Formula & Symmetry & Functional & Result \\
\hline
orthorhombic magnesium tungstate & Pbcn & DFT (r2SCAN) & net moment 0.0 μB per atom \\
hexagonal Nb$_{2}$Ni$_{3}$P$_{4}$ & P$\bar{6}$2m & r2SCAN+rVV10 & energy of formation -0.6 eV per atom \\